{"formula": "monoclinic Al₄MgCaC₄", "sg": "P2/m, monoclinic", "case": "element: Mg", "xc": "a learned potential, harmonic, on a structure that the potential relaxed and DFT didn't", "MLIP ratio of the top to the bottom of the first phonon gap (1 if gapless)": 1, "ZPE (MLIP) [meV per atom]": 78.5, "harmonic lattice entropy at 298 K from ML force field phonons [J/(mol K)]": 143, "Mg-projected average phonon frequency ⟨ω⟩ (ML potential) [cm-1]": 213, "√⟨u²⟩ per Cartesian direction for Mg at T = 298 K (machine-learned force field) [Å]": 0.097}
{"formula": "orthorhombic Ti₂Zn₂SrO₇", "sg": "Imm2, orthorhombic", "xc": "r2SCAN", "CV at 50 K [J/(mol K)]": 38, "CV at 100 K [J/(mol K)]": 100, "CV at 200 K [J/(mol K)]": 187, "CV at 298 K [J/(mol K)]": 232, "CV at 600 K [J/(mol K)]": 278, "CV at 1000 K [J/(mol K)]": 292}